First-principles data

ordered MgIn0.5Al0.5F4 (#12) by DFT-r2SCAN => average net Bader charge per Mg atom 1.79 e, average net Bader charge per In atom 0.95 e, average net Bader charge per Al atom 2.65 e, average net Bader charge per F atom -0.90 e
C10H9AuBrNS (#2) by r2SCAN+rVV10 => energy above the convex hull 246 meV/atom, cohesive energy (E_coh) 4.83 eV per atom, mass per unit volume 2.81 g/cm^3, formation energy E_f calculated with spin–orbit coupling (SOC) 0.013 eV per atom
CoMn2N2 (#139) by r2SCAN + SOC => magnetocrystalline anisotropy coefficient 1.00 MJ/m³, magnetic anisotropy ΔE 0.10 meV per magnetic atom
Ti2V (#11) by r2SCAN + SOC => orbital moment μL of V for b-axis magnetisation -0.020 μ_B